With a photodiode's simulation (drift-diffusion, with HSE06's gap and AMSET on r2SCAN's bands), we obtain for FeSbSe (No. 14) a PD bandwidth of 1.78 GHz, a η × f_3dB of 1.78 GHz, a saturation photocurrent per unit area of 320.7 A/cm² and a quantum efficiency η at λ = 780 nm of 100 %.